{"formula": "tetragonal BeCdSn2As4", "sg": "I-42m", "case": "T = 600 K", "xc": "r2SCAN+rVV10", "cubic-to-harmonic force ratio in percent at classical thermal displacements": 25, "percent 4-phonon contribution to τ⁻¹ of heat-carrying phonons": 21, "coherence contribution to lattice thermal conductivity in percent": 2}
{"formula": "hexagonal HoPdIn", "sg": "P-62m", "xc": "r2SCAN meta-GGA", "K0 [GPa]": 98}
{"formula": "tetragonal Mg2SnSiP4", "sg": "I-4", "case": "O-for-P substitution, growth conditions giving the lowest defect formation energy", "xc": "r2SCAN with HSE06 band edges", "formation energy in the +1 charge state with the Fermi level at the valence band maximum [eV]": 1.22, "formation energy in the 0 charge state with the Fermi level at the valence band maximum [eV]": 2.16, "formation energy in the -1 charge state with the Fermi level at the valence band maximum [eV]": 3.44}
{"formula": "triclinic C26H28CdN4O8", "sg": "P-1", "xc": "r2SCAN+rVV10", "E_f [eV atom⁻¹]": -0.3}
{"formula": "monoclinic Y2InSi", "sg": "P21/m", "xc": "r2SCAN meta-GGA", "mean Bader effective charge QB of Y [e]": 1.56, "mean Bader effective charge QB of In [e]": -1.32, "mean Bader effective charge QB of Si [e]": -1.80}
{"formula": "tetragonal CaCuF4", "sg": "I4/mcm", "xc": "r2SCAN meta-GGA", "phonon contribution to the Helmholtz free energy (T = 50 K) [meV atom⁻¹]": 50, "phonon contribution to the Helmholtz free energy (T = 100 K) [meV atom⁻¹]": 48, "phonon contribution to the Helmholtz free energy (T = 200 K) [meV atom⁻¹]": 36, "phonon contribution to the Helmholtz free energy (T = 298 K) [meV atom⁻¹]": 16, "phonon contribution to the Helmholtz free energy (T = 600 K) [meV atom⁻¹]": -86, "phonon contribution to the Helmholtz free energy (T = 1000 K) [meV atom⁻¹]": -279}
{"formula": "elpasolite-type (NH4)2NaGaF6", "case": "conduction-band electrons", "xc": "HSE06 + spin-orbit coupling", "max. power factor/τ (T = 300 K) [×10¹⁰ W/(m K² s)]": 3.1, "max. power factor/τ (T = 600 K) [×10¹⁰ W/(m K² s)]": 8.6, "max. power factor/τ (T = 900 K) [×10¹⁰ W/(m K² s)]": 16}
{"formula": "amorphous silicon aluminum oxide (Al/(Si+Al) = 0.38)", "xc": "a learned potential", "density ρ [g cm⁻³]": 2.380, "atomic number density [atoms/nm³]": 71.117, "cation coordination number (average)": 4.084}
{"formula": "monoclinic LiCeZrN3", "sg": "P21/m", "xc": "r2SCAN meta-GGA", "main component Vzz of the EFG tensor at Li [×10²¹ V/m²]": -0.26, "EFG asymmetry parameter η at the Li site": 0.21, "abs(CQ) for Li [MHz]": 0.248, "highest-frequency Li NQR line [MHz]": 0.125, "main component Vzz of the EFG tensor at Ce [×10²¹ V/m²]": 20.8, "EFG asymmetry parameter η at the Ce site": 0.86}
{"formula": "orthorhombic NbNiSi", "sg": "Imma", "xc": "HSE06 hybrid DFT", "K0 [GPa]": 233}
{"formula": "Pd2MnTe4", "sg": "I41/amd", "case": "Sb substituting for Te, 1 in 16", "xc": "vdW-DF-cx", "remark": "doubtful: it includes the strain energy of another functional's geometry", "substitution energy E_sub [eV]": 0.2}
{"formula": "monoclinic RbTlBeBr4", "sg": "P21/m", "xc": "r2SCAN+rVV10", "mean Bader effective charge QB of Rb [e]": 0.84, "mean Bader effective charge QB of Tl [e]": 0.73, "mean Bader effective charge QB of Be [e]": 1.68, "mean Bader effective charge QB of Br [e]": -0.81}
{"formula": "orthorhombic Si2(CN2)N2", "sg": "Aea2", "case": "interstitial Fe", "xc": "r2SCAN with HSE06 band edges", "(-/2-) charge transition level above the VBM [eV]": 4.45, "(-/2-) charge transition level below the CBM [eV]": 1.32, "(2-/3-) charge transition level above the VBM [eV]": 5.43, "(2-/3-) charge transition level below the CBM [eV]": 0.35}
{"formula": "monoclinic PbTi3O7(100)/orthorhombic Rb2PtS2(001)", "xc": "r2SCAN+rVV10 with HSE06 band edges", "VBO (film − the substrate) [eV]": -2.03, "CBO (film − the substrate) [eV]": -1.16}
{"formula": "triclinic PbV(OH)2F3", "sg": "P-1", "xc": "r2SCAN+U+rVV10", "DOS effective mass m*_DOS (holes) [mₑ]": 8.0, "300 K effective density of valence-band states NV [cm^-3]": 5.7e+20, "VB1–VB2 splitting in the spin channel of the VBM [eV]": 0.02}
{"formula": "orthorhombic BaNi2Al3", "sg": "Cmcm", "xc": "r2SCAN meta-GGA", "Ba 5d partial density of states at the Fermi level per eV per Ba atom": 0.56, "Ni 3d partial density of states at the Fermi level per eV per Ni atom": 0.43, "Al 3p partial density of states at the Fermi level per eV per Al atom": 0.33}